Calculated properties

| formula | space group | case | functional | remark | surface energy σ [J m⁻²] |
|---|---|---|---|---|---|
| LaO | I-43m | (110) facet, 10.5 Å thick film | HSE | doubtful: it includes the strain energy of another functional's geometry | 0.70 |